Simulation summary

According to r2SCAN+rVV10, Tl2GeCl2F4 (space group C2/m) has an average Bader charge of Tl of 0.84 e, an average Bader charge of Ge of 2.57 e, an average Bader charge of Cl of -0.61 e and an average Bader charge of F of -0.76 e.

According to DFT (r2SCAN), EuMnSbF (space group Pmmn) (at 3 GPa) (remark: doubtful: the gap is so narrow that the bands may be crossed or inverted) has a calculated minimum direct band gap of 0.123 eV.

According to r2SCAN+rVV10, MoO2Cl2·H2O (space group Pmn2_1) (remark: without LO-TO splitting) has a top zone-centre optical mode of 3715 cm^-1.

According to DFT (r2SCAN), Sr2Cu3Ge (space group Fmmm) has an abs. cross section per particle volume (small sphere in water, 400–700 nm) of 31 μm²/μm³ and an abs. cross section per particle volume (small sphere in water, 700–1350 nm) of 4.5 μm²/μm³.

According to DFT (r2SCAN), BaCaMg2Ge2 (space group P-3m1) has a u_rms of Ge along c at 298 K of 0.131 Å and a u_rms,⊥c(Ge, 298 K) of 0.091 Å.

According to DFT (r2SCAN), YHfAu6 (space group Pmm2) has a N_4d(EF) of Y in states/(eV·Y atom) of 0.42, a N_5d(EF) of Hf in states/(eV·Hf atom) of 0.90 and a N_5d(EF) of Au in states/(eV·Au atom) of 0.057.

According to rVV10, MnNb2S6 (space group C2/m) (remark: not the ground state) has an atomic volume of 19.8 Å3/atom.

According to r2SCAN+rVV10, AsP3 (space group Cm) has a G-modulus of 26.7 GPa, a Young's modulus of 62.7 GPa, a Poisson ratio of 0.18, a ρ_calc of 3.08 g/cc, a bulk modulus of 17.4 GPa and a universal elastic anisotropy (AU) of 9.2.

According to DFT (r2SCAN), the (001) Ba2Nd2Co4O11 surface (space group Pmmm) (terminated by Co2O3 over 2 O and, on the other side, terminated by 2 O over Ba) has an average surface energy of 1.09 J m-2 and a mean tensile surface stress averaged over in-plane directions of 1.7 N/m.

According to DFT (r2SCAN), CaIrGa (space group Imma) has an Im ε_inter at ħω = 0.5 eV of 62, an Im ε_inter at ħω = 0.75 eV of 42, an Im ε_inter at ħω = 1 eV of 24, an Im ε_inter at ħω = 1.25 eV of 15, an Im ε_inter at ħω = 1.5 eV of 14 and an Im ε_inter at ħω = 2 eV of 12.

At the r2SCAN+rVV10 level, Na2SnSe3 (space group P2_1/c) shows an electric field gradient Vzz at Sn of 11.7 ×10²¹ V/m² and a ηQ(Sn) of 0.88.

According to hybrid DFT (HSE06), BeSiP2 (space group I-42d) has a calculated band gap of 1.85 eV.

According to DFT (r2SCAN), CrZn4 (space group I4/m) has an unscreened Drude ħω_p of 5.96 eV, a lowest bare plasma energy over all polarisations of 5.86 eV, an energy of the lowest-lying plasmon of 13.53 eV, a plasmonic figure of merit −ε′/ε″ at 633 nm of 0.34, a solar energy absorption of an opaque layer of 32 % and a visible light transmittance of a 10 nm film of 19 %.

At the r2SCAN with spin–orbit coupling level, CoIrZn (space group I4mm) shows a MAE density of 20.4 MJ/m³, a magnetic anisotropy energy (MAE) of 4.9 meV per magnetic atom, an anisotropy field Ba of 70 T, a magnetic hardness parameter √(K/(μ₀M_s²)) of 6.91, an upper bound on (BH)_max of 107 kJ/m³ and a magnetic polarization J (spin only) of 0.73 T.

According to HSE06+BSE, SrCu2O2 (space group I4_1/amd) has a lowest direct exciton binding energy of 0.326 eV and a n(589 nm) with excitonic effects of 2.501.

At the DFT (r2SCAN) level, CaRh6Zn5 (space group Immm) shows a N_3d(EF) of Ca in states/(eV·Ca atom) of 0.16, a N_4d(EF) of Rh in states/(eV·Rh atom) of 0.74 and a N_3d(EF) of Zn in states/(eV·Zn atom) of 0.021.

According to r2SCAN+rVV10, Im-3m W (110)/P2_1/c As2S3 (010) (remark: this method failed a lab check: work of separation) has a work of separation W_sep of 2.79 J m-2.

At the DFT (r2SCAN) level, Cr2CoRh (space group I4/mmm) shows a N_3d(EF) of Cr in states/(eV·Cr atom) of 0.75, a N_3d(EF) of Co in states/(eV·Co atom) of 0.66 and a N_4d(EF) of Rh in states/(eV·Rh atom) of 0.58.

According to DFT (r2SCAN), Cu4TiS4 (space group I-42m) (temp. 600 K) has a phonon frequency below which 50% of the heat is carried for a grain size of 100 nm of 47 cm^-1 and a phonon frequency below which 90% of the heat is carried for a grain size of 100 nm of 73 cm^-1.

According to r2SCAN+rVV10, Ba6PdSe5 (space group C2/m) has an average Ba vibrational frequency ωav of 84 cm^-1, an average Pd vibrational frequency ωav of 65 cm^-1 and an average Se vibrational frequency ωav of 109 cm^-1.

At the DFT (r2SCAN) level, HgZn2Te3 (space group Cc) shows a lattice thermal conductivity along the a axis at 300 K from the Boltzmann transport equation with r2SCAN of 1.79 W/mK, a κph(300 K) parallel to b from the Peierls–Boltzmann equation at the r²SCAN level of 1.52 W/mK, a c-axis lattice thermal conductivity at 300 K from the Boltzmann transport equation with r2SCAN of 1.92 W/mK, a cutoff MFP giving half of the total lattice thermal conductivity at 300 K by the BTE with the r2SCAN meta-GGA of 116.9 nm, an isotopically pure average lattice thermal conductivity at 300 K (r2SCAN, BTE) of 1.77 W/mK and a relative weight of four-phonon processes in the scattering of heat-conducting phonons at 300 K (r2SCAN Boltzmann transport) of 22.8 %.

According to r2SCAN+rVV10, AmICl (space group Pnma) has a band center ε_3p − E_VBM of occupied Cl states of -5.25 eV.

At the r2SCAN+rVV10 with HSE06 band edges level, a missing Se atom in CaYCuTeSe2 (space group Cmcm) (remark: further charges may be stable) shows a number of unpaired electrons per defect of charge +2 of 0.00, a number of unpaired electrons per defect of charge +1 of 1 and a number of unpaired electrons per defect of charge 0 of 0.00.

According to MS-B86bl, YCuAlGa (space group Cmc2_1) has a formation enthalpy of -0.52 eV/atom.

As measured, CuH (P63mc) has a bulk modulus of 72.5 GPa (298 K, DAC XRD compression). According to DFT (r2SCAN), CuH (space group P63mc) has an incompressibility of 119 GPa.

At the DFT (r2SCAN) level, LaPd2As2 (space group P4/nmm) shows an incompressibility of 117 GPa.

According to r2SCAN+rVV10, Ca4Pt (space group Cmce) has a repeat distance per layer in the bulk of 6.91 Å and a nearest atom-pair distance across the interlayer gap of 4.01 Å.

According to r2SCAN with HSE06 band edges, a Ni-for-Lu substitution in LuY3O6 (space group C2) (Wyckoff site 2a, x = 0, y = 0, z = 0) (remark: further charges may be stable) has a (+3/+1) charge transition level above the VBM of 0.61 eV, a (+3/+1) charge transition level below the CBM of 4.98 eV, a (+1/0) charge transition level above the VBM of 1.22 eV, a (+1/0) charge transition level below the CBM of 4.37 eV, a (0/-1) charge transition level above the VBM of 1.85 eV and a (0/-1) charge transition level below the CBM of 3.74 eV.

At the DFT (r2SCAN) level, NbRhCu4 (space group F-43m) shows an atomic volume of 12.7 Å3/atom.

At the DFT (r2SCAN) level, the (10-11) surface of HfZrSbP (space group P63mc) (ending in Sb over Zr and P) shows an electron work function of 4.28 eV.

At the rVV10 level, rock-salt BaSe (space group Fm-3m) shows a shear modulus (isotropic average) of 22.2 GPa, a Young's modulus of a randomly oriented polycrystal of 56.0 GPa, a Poisson coefficient ν in the isotropic approximation of 0.259, an elastic stiffness constant C11 of 90.4 GPa, an elastic stiffness constant C12 of 13.0 GPa and an elastic stiffness constant C13 of 13.0 GPa.

According to hybrid DFT (HSE06), Cs2TlAlCl6 (space group Fm-3m) (same cell size and shape as Cs2TlRhCl6) has a calculated band gap of 4.76 eV.